First-principles data

r2SCAN meta-GGA gives CaIr<sub>4</sub>Si<sub>3</sub> in P4/mmm a states at the Fermi level of 0.33 per eV per atom.

r2SCAN meta-GGA predicts that CrFeB<sub>2</sub> in Amm2 has an interband ε2 (3 eV) of 15 and an interband ε2 (5 eV) of 10.

r2SCAN+rVV10 predicts that La<sub>7</sub>BCl<sub>12</sub> in R-3 has an electrons per atom (filled shells, Cl 3p) of 5.4 and a band centre from the Fermi level (filled shells, Cl 3p) of -5.51 eV.

r2SCAN meta-GGA predicts that PdAu<sub>2</sub>Bi in Pmmn has an interband ε2 (3 eV) of 13 and an interband ε2 (5 eV) of 6.4.